When cooperite (platinum(II) sulfide) (+1% uniaxial strain along [001], other dimensions held) is calculated with HSE06, the calculated energy gap is 1.6 eV. As measured, unstrained PtS (P42/mmc) has a band gap of 0.64 eV (thermal gap).
When rock-salt calcium selenide [Fm-3m, no. 225] is calculated with PBE0@PBE, the calculated energy gap is 3.8 eV. As measured, it has a band gap of 3.85 eV (NaCl structure, 2 K, indirect, X-Gamma).
When CsFe2O4 [P1, no. 1] is calculated with HSE06, the calculated energy gap is 1.6 eV.
We ran DD-RSH-CAM with spin-orbit coupling on Tl2BiF5 [P21/m, no. 11] and found that its calculated energy gap is 5.5 eV.
We ran r2SCAN on Cu3Cd2Sn [P63/mmc] and found that its calculated energy gap is 0.0 eV.
We ran HSE03 on ilmenite magnesium titanate (at 10 GPa) and found that its calculated energy gap is 5.0 eV. In the lab, MgTiO3 (R-3) at ambient pressure shows a band gap of 3.7 eV (298 K).
We ran HSE06 on CsZnBr3 [Pm-3m, no. 221] and found that its calculated energy gap is 1.4 eV.
When Ba2CuO2Cl [R-3m, no. 166] (+1.5% uniaxial strain along [0001]) is calculated with HSE06, the calculated energy gap is 4.0 eV.
When NaCl-type gadolinium phosphide is calculated with r2SCAN, the calculated energy gap is 0.0 eV.
When BeMoN2 [R3m, no. 160] is calculated with r2SCAN, the calculated energy gap is 1.2 eV.
We ran HSEsol on HfSnC2 [P-4m2] and found that its calculated energy gap is 1.3 eV.
We ran HSE06 on CoF3 [Cmmm] and found that its calculated energy gap is 3.5 eV.